Simulation summary

Formula & Symmetry & Method & Theoretical band gap [eV] \\
\hline
RuPd$_{3}$As$_{2}$ & Ibam, orthorhombic & r²SCAN & 0.00 \\